crystal & space group & method & result \\
\hline
triclinic Cu$_6$GeZn$_2$ & P$\bar{1}$, no. 2 & r2SCAN meta-GGA & Cu 3d PDOS per atom integrated over occupied states 9.8; centroid of the occupied Cu 3d PDOS (E$_F$ = 0) -3.41 eV; Zn 3d PDOS per atom integrated over occupied states 10; centroid of the occupied Zn 3d PDOS (E$_F$ = 0) -7.87 eV; Ge 4s PDOS per atom integrated over occupied states 1.6; centroid of the occupied Ge 4s PDOS (E$_F$ = 0) -9.28 eV \\
triclinic AgCl$_8$CsSb$_2$ & P$\bar{1}$, no. 2 & r²SCAN+rVV10 & Sb 5p PDOS per atom integrated over occupied states 2.1; Cl 3p PDOS per atom integrated over occupied states 5.5; chlorine 3p band centre (filled states only, valence band top at zero) -2.59 eV \\
Sr2AgAu3As4 & P-4m2 & r2SCAN meta-GGA & As 4p PDOS per atom integrated over occupied states 4.0; centroid of the occupied As 4p PDOS (E$_F$ = 0) -3.46 eV \\
Ca2FeSbO6 & P21/c & r²SCAN+U & Fe 3d PDOS per atom integrated over occupied states 5.6; iron 3d band centre (filled states only, valence band top at zero) -5.65 eV; Sb 5s PDOS per atom integrated over occupied states 0.6; antimony 5s band centre (filled states only, valence band top at zero) -8.10 eV; Sb 5p PDOS per atom integrated over occupied states 1.1; antimony 5p band centre (filled states only, valence band top at zero) -4.66 eV \\
monoclinic C$_3$Nb$_2$Si$_3$V$_4$ & C2/c, no. 15 & r2SCAN meta-GGA & Nb 4d PDOS per atom integrated over occupied states 4.2; centroid of the occupied Nb 4d PDOS (E$_F$ = 0) -3.61 eV; V 3d PDOS per atom integrated over occupied states 3.9; centroid of the occupied V 3d PDOS (E$_F$ = 0) -2.87 eV; Si 3p PDOS per atom integrated over occupied states 2.8; centroid of the occupied Si 3p PDOS (E$_F$ = 0) -4.17 eV \\
K2URuO6 & Fm-3m & r2SCAN meta-GGA & Ru 4d PDOS per atom integrated over occupied states 5.8; centroid of the occupied Ru 4d PDOS (E$_F$ = 0) -4.06 eV; O 2p PDOS per atom integrated over occupied states 4.7; centroid of the occupied O 2p PDOS (E$_F$ = 0) -3.99 eV \\
monoclinic C$_6$H$_{12}$N$_2$NiO$_6$ & P2$_1$, no. 4 & r²SCAN+U+rVV10 & N 2p PDOS per atom integrated over occupied states 4.1; nitrogen 2p band centre (filled states only, valence band top at zero) -5.49 eV; H 1s PDOS per atom integrated over occupied states 0.6; hydrogen 1s band centre (filled states only, valence band top at zero) -6.19 eV; Ni 3d PDOS per atom integrated over occupied states 8.2; nickel 3d band centre (filled states only, valence band top at zero) -3.01 eV \\
Rb3KTl4Cl8 & R-3m & r²SCAN+rVV10 & Rb 4p PDOS per atom integrated over occupied states 6.0; rubidium 4p band centre (filled states only, valence band top at zero) -9.04 eV; K 3p PDOS per atom integrated over occupied states 6.0; potassium 3p band centre (filled states only, valence band top at zero) -11.90 eV; Tl 6s PDOS per atom integrated over occupied states 1.9; thallium 6s band centre (filled states only, valence band top at zero) -2.92 eV \\
monoclinic C$_{13}$H$_{12}$O$_3$ & P2$_1$, no. 4 & r²SCAN+rVV10 & C 2p PDOS per atom integrated over occupied states 2.8; carbon 2p band centre (filled states only, valence band top at zero) -4.83 eV; H 1s PDOS per atom integrated over occupied states 0.7; hydrogen 1s band centre (filled states only, valence band top at zero) -5.69 eV; O 2p PDOS per atom integrated over occupied states 4.6; oxygen 2p band centre (filled states only, valence band top at zero) -4.08 eV \\
orthorhombic Ag$_5$Sc$_6$ & Immm, no. 71 & r2SCAN meta-GGA & Sc 3d PDOS per atom integrated over occupied states 1.8; centroid of the occupied Sc 3d PDOS (E$_F$ = 0) -1.58 eV; Ag 4d PDOS per atom integrated over occupied states 9.7; centroid of the occupied Ag 4d PDOS (E$_F$ = 0) -5.47 eV \\
monoclinic AsBa$_6$NSb$_2$ & P2$_1$/c, no. 14 & r²SCAN+rVV10 & Ba 5p PDOS per atom integrated over occupied states 6.0; barium 5p band centre (filled states only, valence band top at zero) -13.38 eV; Sb 5s PDOS per atom integrated over occupied states 1.8; antimony 5s band centre (filled states only, valence band top at zero) -8.01 eV; Sb 5p PDOS per atom integrated over occupied states 4.8; antimony 5p band centre (filled states only, valence band top at zero) -1.20 eV \\
YAuZnIn & F-43m & r2SCAN meta-GGA & Y 4d PDOS per atom integrated over occupied states 2.5; centroid of the occupied Y 4d PDOS (E$_F$ = 0) -2.98 eV; Au 5d PDOS per atom integrated over occupied states 9.6; centroid of the occupied Au 5d PDOS (E$_F$ = 0) -5.32 eV; Zn 3d PDOS per atom integrated over occupied states 10; centroid of the occupied Zn 3d PDOS (E$_F$ = 0) -7.95 eV \\
Ru4Ir5 & I4/mmm & r2SCAN meta-GGA & Ru 4d PDOS per atom integrated over occupied states 7.1; centroid of the occupied Ru 4d PDOS (E$_F$ = 0) -3.30 eV; Ir 5d PDOS per atom integrated over occupied states 7.8; centroid of the occupied Ir 5d PDOS (E$_F$ = 0) -3.83 eV \\
rhombohedral In$_3$K$_3$O$_8$Pt & R$\bar{3}$m, no. 166 & r2SCAN meta-GGA & K 3p PDOS per atom integrated over occupied states 5.9; potassium 3p band centre (filled states only, valence band top at zero) -12.66 eV; Pt 5d PDOS per atom integrated over occupied states 7.7; platinum 5d band centre (filled states only, valence band top at zero) -3.11 eV; In 5s PDOS per atom integrated over occupied states 0.6; indium 5s band centre (filled states only, valence band top at zero) -4.77 eV \\
BaPt4Bi12 & Im-3 & r²SCAN+rVV10 & Ba 5p PDOS per atom integrated over occupied states 6.0; centroid of the occupied Ba 5p PDOS (E$_F$ = 0) -14.52 eV; Pt 5d PDOS per atom integrated over occupied states 9.0; centroid of the occupied Pt 5d PDOS (E$_F$ = 0) -3.66 eV; Bi 6s PDOS per atom integrated over occupied states 1.9; centroid of the occupied Bi 6s PDOS (E$_F$ = 0) -11.14 eV \\
orthorhombic CaCu$_{10}$Mg & Pmmm, no. 47 & r2SCAN meta-GGA & Cu 3d PDOS per atom integrated over occupied states 9.8; centroid of the occupied Cu 3d PDOS (E$_F$ = 0) -3.13 eV \\
tetragonal Ba$_3$N$_2$OZn & P4/mmm, no. 123 & r2SCAN meta-GGA & N 2p PDOS per atom integrated over occupied states 4.7; nitrogen 2p band centre (filled states only, valence band top at zero) -1.48 eV \\
tetragonal CuIr$_8$ & I4/mmm, no. 139 & r2SCAN meta-GGA & Ir 5d PDOS per atom integrated over occupied states 7.9; centroid of the occupied Ir 5d PDOS (E$_F$ = 0) -3.95 eV; Cu 3d PDOS per atom integrated over occupied states 9.6; centroid of the occupied Cu 3d PDOS (E$_F$ = 0) -3.18 eV \\
tetragonal Pt$_4$ScSi$_3$Sr$_2$ & P$\bar{4}$m2, no. 115 & r2SCAN meta-GGA & Sc 3d PDOS per atom integrated over occupied states 1.9; centroid of the occupied Sc 3d PDOS (E$_F$ = 0) -2.72 eV; Pt 5d PDOS per atom integrated over occupied states 9.1; centroid of the occupied Pt 5d PDOS (E$_F$ = 0) -3.99 eV; Si 3p PDOS per atom integrated over occupied states 3.1; centroid of the occupied Si 3p PDOS (E$_F$ = 0) -3.66 eV \\
monoclinic C$_5$H$_4$N$_2$O$_5$Pb & P2$_1$/c, no. 14 & r²SCAN+rVV10 & Pb 6s PDOS per atom integrated over occupied states 1.9; lead 6s band centre (filled states only, valence band top at zero) -5.18 eV; Pb 6p PDOS per atom integrated over occupied states 0.9; lead 6p band centre (filled states only, valence band top at zero) -3.72 eV; C 2p PDOS per atom integrated over occupied states 2.2; carbon 2p band centre (filled states only, valence band top at zero) -5.89 eV \\
Ca2N & P-3m1 & r²SCAN+rVV10 & N 2p PDOS per atom integrated over occupied states 4.9; centroid of the occupied N 2p PDOS (E$_F$ = 0) -2.09 eV \\
orthorhombic Ac$_2$ClF$_5$ & Immm, no. 71 & r2SCAN meta-GGA & Ac 6d PDOS per atom integrated over occupied states 0.9; actinium 6d band centre (filled states only, valence band top at zero) -2.59 eV; Ac 5f PDOS per atom integrated over occupied states 0.4; actinium 5f band centre (filled states only, valence band top at zero) -2.10 eV; Cl 3p PDOS per atom integrated over occupied states 5.5; chlorine 3p band centre (filled states only, valence band top at zero) -0.45 eV \\
tetragonal FeGeY & I4/mmm, no. 139 & r2SCAN meta-GGA & Ge 4p PDOS per atom integrated over occupied states 3.3; centroid of the occupied Ge 4p PDOS (E$_F$ = 0) -2.79 eV \\
monoclinic Ag$_2$F$_6$PdZn & P2$_1$/c, no. 14 & r2SCAN meta-GGA & F 2p PDOS per atom integrated over occupied states 5.7; fluorine 2p band centre (filled states only, valence band top at zero) -4.35 eV \\
triclinic Nd$_4$O$_7$Pd & P$\bar{1}$, no. 2 & r2SCAN meta-GGA & Nd 5d PDOS per atom integrated over occupied states 1.3; neodymium 5d band centre (filled states only, valence band top at zero) -2.48 eV; Pd 4d PDOS per atom integrated over occupied states 8.6; palladium 4d band centre (filled states only, valence band top at zero) -2.22 eV; O 2p PDOS per atom integrated over occupied states 4.9; oxygen 2p band centre (filled states only, valence band top at zero) -2.04 eV \\
orthorhombic AlCaGaZn$_2$ & Imm2, no. 44 & r2SCAN meta-GGA & Al 3p PDOS per atom integrated over occupied states 2.9; centroid of the occupied Al 3p PDOS (E$_F$ = 0) -3.11 eV \\
YScPdGa & Amm2 & r2SCAN meta-GGA & Y 4d PDOS per atom integrated over occupied states 2.0; centroid of the occupied Y 4d PDOS (E$_F$ = 0) -1.98 eV; Sc 3d PDOS per atom integrated over occupied states 1.7; centroid of the occupied Sc 3d PDOS (E$_F$ = 0) -1.59 eV; Pd 4d PDOS per atom integrated over occupied states 9.2; centroid of the occupied Pd 4d PDOS (E$_F$ = 0) -3.47 eV \\
Hf2FeSb & P21/m & r2SCAN meta-GGA & Hf 5d PDOS per atom integrated over occupied states 3.1; centroid of the occupied Hf 5d PDOS (E$_F$ = 0) -2.07 eV; Fe 3d PDOS per atom integrated over occupied states 6.8; centroid of the occupied Fe 3d PDOS (E$_F$ = 0) -2.09 eV; Sb 5s PDOS per atom integrated over occupied states 1.5; centroid of the occupied Sb 5s PDOS (E$_F$ = 0) -10.48 eV \\
LiNiAcF6 & P312 & r²SCAN+U & F 2p PDOS per atom integrated over occupied states 5.7; fluorine 2p band centre (filled states only, valence band top at zero) -2.68 eV \\
La2MgPdO6 & R-3 & r2SCAN meta-GGA & O 2p PDOS per atom integrated over occupied states 4.9; oxygen 2p band centre (filled states only, valence band top at zero) -2.30 eV \\
K2TlAl3F12 & R-3m & r2SCAN meta-GGA & Al 3p PDOS per atom integrated over occupied states 0.5; aluminum 3p band centre (filled states only, valence band top at zero) -5.40 eV; F 2p PDOS per atom integrated over occupied states 5.7; fluorine 2p band centre (filled states only, valence band top at zero) -3.76 eV \\
orthorhombic NpS$_4$Sn$_2$ & Cmmm, no. 65 & r²SCAN+rVV10 & Np 6d PDOS per atom integrated over occupied states 2.3; Np 5f PDOS per atom integrated over occupied states 3.9; centroid of the occupied Np 5f PDOS (E$_F$ = 0) -1.69 eV; Sn 5s PDOS per atom integrated over occupied states 1.9; centroid of the occupied Sn 5s PDOS (E$_F$ = 0) -5.74 eV; Sn 5p PDOS per atom integrated over occupied states 1.6 \\